DFT results

r2SCAN predicts that orthorhombic Co₃Si (Pnma, #62) has an E_hull of 96 meV per atom, a cohesion energy of 4.86 eV per atom, a N(E_F) of 0.60 per eV per atom, a Sommerfeld constant without mass enhancement of 5.72 mJ/(mol K²) and a density of 8.03 g/cc.
r2SCAN predicts that tetragonal Ni₂Zn₃ (P4/mmm, #123) has an E_hull of 39 meV per atom, a cohesion energy of 2.94 eV per atom, a N(E_F) of 0.42 per eV per atom, a Sommerfeld constant without mass enhancement of 4.95 mJ/(mol K²) and a density of 8.65 g/cc.
r²SCAN+U predicts that La8CuMn7O24 (Pm-3m) has an E_hull of 41 meV per atom, a N(E_F) of 0.08 per eV per atom, a Sommerfeld constant without mass enhancement of 7.6 mJ/(mol K²) and a density of 6.83 g/cc.
r2SCAN gives tetragonal Ta₄FeAl (P4/mcc, #124) an E_hull of 79 meV per atom, a cohesion energy of 6.79 eV per atom, a N(E_F) of 0.67 per eV per atom, a Sommerfeld constant without mass enhancement of 9.54 mJ/(mol K²), a density of 13.47 g/cc and a ΔE_f with SOC of -0.118 eV per atom.
r2SCAN predicts that cubic Sc₄AgP (F-43m, #216) has an E_hull of 22 meV per atom, a cohesion energy of 4.40 eV per atom, a N(E_F) of 0.87 per eV per atom, a Sommerfeld constant without mass enhancement of 12.30 mJ/(mol K²) and a density of 4.32 g/cc.
r2SCAN gives cubic Pd₇O₈ (Pm-3, #200) an E_hull of 73 meV per atom, a cohesion energy of 3.92 eV per atom, a N(E_F) of 0.30 per eV per atom, a Sommerfeld constant without mass enhancement of 10.8 mJ/(mol K²) and a density of 7.94 g/cc.
r2SCAN predicts that rhombohedral LaMn₂Si (R3m, #160) has an E_hull of 63 meV per atom, a cohesion energy of 4.16 eV per atom, a N(E_F) of 0.48 per eV per atom, a Sommerfeld constant without mass enhancement of 4.52 mJ/(mol K²) and a density of 5.53 g/cc.
r2SCAN predicts that cubic Ag₆Cu₆Sb₄SeS₁₂ (I-43m, #217) has an E_hull of 26 meV per atom, a cohesion energy of 3.32 eV per atom, a N(E_F) of 0.49 per eV per atom, a Sommerfeld constant without mass enhancement of 33.3 mJ/(mol K²), a density of 5.32 g/cc and a ΔE_f with SOC of -0.254 eV per atom.
r2SCAN predicts that orthorhombic LaMg₁₀Pd₂ (Fmmm, #69) has an E_hull of 39 meV per atom, a cohesion energy of 2.52 eV per atom, a N(E_F) of 0.49 per eV per atom, a Sommerfeld constant without mass enhancement of 15.1 mJ/(mol K²) and a density of 3.47 g/cc.
r2SCAN gives triclinic Cr₂Mn₂₁C₆ (P1, #1) an E_hull of 90 meV per atom, a cohesion energy of 4.13 eV per atom, a N(E_F) of 0.45 per eV per atom, a Sommerfeld constant without mass enhancement of 31.0 mJ/(mol K²) and a density of 7.19 g/cc.
r2SCAN predicts that rhombohedral Sc₄IrCu₂Ga (R-3m, #166) has an E_hull of 0.0 meV per atom, a cohesion energy of 4.86 eV per atom, a N(E_F) of 0.55 per eV per atom, a Sommerfeld constant without mass enhancement of 10.48 mJ/(mol K²), a density of 6.82 g/cc and a ΔE_f with SOC of -0.628 eV per atom.
r2SCAN gives triclinic Pd₁₃S₂ (P-1, #2) an E_hull of 41 meV per atom, a cohesion energy of 4.05 eV per atom, a N(E_F) of 0.57 per eV per atom, a Sommerfeld constant without mass enhancement of 20.2 mJ/(mol K²) and a density of 10.42 g/cc.
r2SCAN gives monoclinic Ni₈RhIr₂ (C2/m, #12) an E_hull of 22 meV per atom, a cohesion energy of 5.16 eV per atom, a N(E_F) of 1.04 per eV per atom, a Sommerfeld constant without mass enhancement of 27.0 mJ/(mol K²), a density of 12.36 g/cc and a ΔE_f with SOC of 0.008 eV per atom.
r2SCAN gives hexagonal strontium digermanide (SrGe2) (P6₃mc, #186) an E_hull of 11 meV per atom, a cohesion energy of 3.75 eV per atom, a N(E_F) of 0.08 per eV per atom, a Sommerfeld constant without mass enhancement of 0.57 mJ/(mol K²) and a density of 4.95 g/cc.
r²SCAN+rVV10 predicts that tetragonal Ba₂PdAg₃Sb₄ (P-4m2, #115) has an E_hull of 60 meV per atom, a cohesion energy of 3.57 eV per atom, a N(E_F) of 0.44 per eV per atom, a Sommerfeld constant without mass enhancement of 10.4 mJ/(mol K²), a density of 7.57 g/cc and a ΔE_f with SOC of -0.613 eV per atom.
r2SCAN gives hexagonal Hf₂FeAs₂ (P6₃/mmc, #194) an E_hull of 174 meV per atom, a cohesion energy of 5.37 eV per atom, a N(E_F) of 0.49 per eV per atom, a Sommerfeld constant without mass enhancement of 5.80 mJ/(mol K²), a density of 10.93 g/cc and a ΔE_f with SOC of -0.745 eV per atom.
r2SCAN gives tetragonal ordered Hf₀.₅Ti₀.₅Zn (P4/mmm, #123) an E_hull of 34 meV per atom, a cohesion energy of 3.72 eV per atom, a N(E_F) of 0.42 per eV per atom, a Sommerfeld constant without mass enhancement of 2.00 mJ/(mol K²), a density of 8.89 g/cc and a ΔE_f with SOC of -0.221 eV per atom.
r2SCAN predicts that tetragonal ScPd₆Sb (P4/mmm, #123) has an E_hull of 23 meV per atom, a cohesion energy of 4.52 eV per atom, a N(E_F) of 0.31 per eV per atom, a Sommerfeld constant without mass enhancement of 5.76 mJ/(mol K²), a density of 10.51 g/cc and a ΔE_f with SOC of -0.618 eV per atom.
r2SCAN predicts that hexagonal Li₃AuHg₂In₃ (P-62m, #189) has an E_hull of 0.0 meV per atom, a cohesion energy of 2.17 eV per atom, a N(E_F) of 0.37 per eV per atom, a Sommerfeld constant without mass enhancement of 7.92 mJ/(mol K²), a density of 8.77 g/cc and a ΔE_f with SOC of -0.392 eV per atom.
r2SCAN gives TaCrB4 (Immm) an E_hull of 51 meV per atom, a cohesion energy of 6.55 eV per atom, a N(E_F) of 0.23 per eV per atom, a Sommerfeld constant without mass enhancement of 3.18 mJ/(mol K²), a density of 8.82 g/cc and a ΔE_f with SOC of -0.511 eV per atom.
r2SCAN gives cubic Ti₆Al₂C (Fm-3m, #225) an E_hull of 48 meV per atom, a cohesion energy of 5.22 eV per atom, a N(E_F) of 1.16 per eV per atom, a Sommerfeld constant without mass enhancement of 24.66 mJ/(mol K²) and a density of 4.21 g/cc.
r2SCAN gives orthorhombic Ir₂InB₂ (Fddd, #70) an E_hull of 27 meV per atom, a cohesion energy of 6.03 eV per atom, a N(E_F) of 0.18 per eV per atom, a Sommerfeld constant without mass enhancement of 2.10 mJ/(mol K²), a density of 12.49 g/cc and a ΔE_f with SOC of -0.207 eV per atom.
r2SCAN gives monoclinic Cu₂PtO₄ (C2/m, #12) an E_hull of 105 meV per atom, a cohesion energy of 4.15 eV per atom, a N(E_F) of 0.21 per eV per atom, a Sommerfeld constant without mass enhancement of 3.43 mJ/(mol K²), a density of 8.26 g/cc and a ΔE_f with SOC of -0.616 eV per atom.
r2SCAN predicts that tetragonal Sc₂ZrAlC (P4/mmm, #123) has an E_hull of 12 meV per atom, a cohesion energy of 5.67 eV per atom, a N(E_F) of 0.38 per eV per atom, a Sommerfeld constant without mass enhancement of 4.50 mJ/(mol K²) and a density of 4.02 g/cc.